We ran r2SCAN on Ti4MoAu3 (space group P4/mmm) and found that its energy above the hull (EAH) is 53 meV per atom, its atomisation energy per atom is 4.70 eV atom⁻¹, its density of states at the Fermi level is 0.87 per eV per atom, its γ_band is 16.40 mJ/(mol K²), its density ρ is 10.85 g/cc and its formation energy per atom including spin-orbit coupling is -0.398 eV atom⁻¹.